At the DFT (r2SCAN) level, RbTlBe2F6 (rubidium thallium beryllium fluoride) [Imma] shows a unit cell volume (Z = 4) of 607.6 Å³.
According to GFN1-xTB (tight binding), Nb3WSe8 (niobium tungsten selenide) [Imm2] (remark: doubtful: this method may have relaxed the cell to another structure than the given one) has a unit cell volume (24 atoms) of 454.6 Å³ and a volume per atom of 18.94 Å³.
According to PET-OMat-S+D3(BJ) (machine-learned potential), indium mononitride has a volume of the unit cell of 63.00 Å³, a number of formula units Z of 2 and a volume per atom of 15.75 Å³.
At the MEAM (force field) level, fluorite-type platinum dialuminide [Fm-3m] shows a volume of the conventional unit cell (Z = 4) of 211.4 Å³ and a volume per atom of 17.62 Å³.
According to DFT-PBEsol, Sc6In2N (scandium indium nitride) [Fm-3m] has a unit cell volume of 705.3 Å³ and a number of formula units Z of 4.
At the DFT-PBEsol level, intermetallic LaAuAl [Imm2] shows a unit cell volume of 272.9 Å³ and a number of formula units Z of 4.
At the DFT (r2SCAN) level, CsAgSiO3 [C2/m] shows a conventional cell volume of 518.2 Å³ and a number of atoms in the cell of 24.
At the r²SCAN+rVV10 level, Cd4SnTe5 [R-3m] shows a cell volume V (hexagonal axes, Z = 3) of 848.5 Å³.
According to r²SCAN+U, Ba15PbCu8W8O48 [Pm] has a cell volume of 1078 Å³ and a number of atoms in the cell of 80.
According to vdW-DF2, intermetallic Sc5Ag4Tl [P4/mmm] has a unit cell volume of 222.5 Å³ and a number of atoms in the cell of 10.
At the hybrid DFT (HSE06) level, Lu3In5 [Cmmm] shows a cell volume (16 atoms) of 395.6 Å³ and a volume per atom of 24.73 Å³.
At the r²SCAN+rVV10 level, Ba8NSe3S3 [R-3m] shows a unit cell volume (hexagonal axes, Z = 3) of 1594 Å³.
According to rev-vdW-DF2, Zr2N (zirconium nitride) [R-3m] has a cell volume V (hexagonal axes) of 145.5 Å³ and a number of formula units Z of 3.
According to DFT (r2SCAN), NaMg(CO3)2 [R-3] has a unit cell volume (hexagonal axes) of 323.1 Å³ and a number of formula units Z of 3.
At the DFT-PBEsol level, Sc3BiO4S2 [Amm2] shows a cell volume V (20 atoms) of 294.4 Å³.
At the SevenNet-0 (machine-learned potential) level, CuPbF6 (copper lead fluoride) [P-3] shows a unit cell volume (24 atoms) of 381.5 Å³.
According to r²SCAN+rVV10, cadmium(II) selenide [I4/m] has a cell volume (16 atoms) of 539.8 Å³ and a volume per atom of 33.74 Å³.
At the r²SCAN+rVV10 level, TiCoZnSb2 (titanium cobalt zinc antimonide) [R3m] shows a unit cell volume (hexagonal axes, Z = 3) of 287.1 Å³.
At the DFT-PBE level, pre-perovskite lead titanium oxide shows a unit cell volume of 610.8 Å³ and a number of formula units Z of 8.
According to DFT (r2SCAN), HfRh2Au [P4/mmm] has a unit cell volume of 63.16 Å³ and a number of formula units Z of 1.
According to DFT (r2SCAN), Sc2HfC2 (scandium hafnium carbide) [Immm] has a volume of the conventional unit cell (10 atoms) of 153.3 Å³.
According to SevenNet-l3i5 (machine-learned potential), Ca3CdO4 (calcium cadmium oxide) [P4/mmm] has a unit-cell volume of 112.2 Å³, a number of formula units Z of 1 and a volume per atom of 14.02 Å³.
According to PET-OMAD-S (machine-learned potential), chalcopyrite Ga2AsP has a volume of the conventional unit cell of 341.6 Å³ and a number of formula units Z of 4.
According to r²SCAN+SOC, Zr3CP [Cmcm] has a cell volume (20 atoms) of 333.1 Å³ and a volume per atom of 16.66 Å³.